Calculated properties

crystal & space group & system & method & cubic forces at classical thermal displacements percent of harmonic & four phonon percent of heat carrying phonons scattering & tunnelling percent of conductivity \\
\hline
MgAl₂GeN₄ & I4̄2m, tetragonal & calculated at 600 K & DFT-r2SCAN & 19 & 4 & 1 \\
In₅As₃S₃ & Pmm2, orthorhombic & calculated at 600 K & r²SCAN+rVV10 & 27 & 41 & 8 \\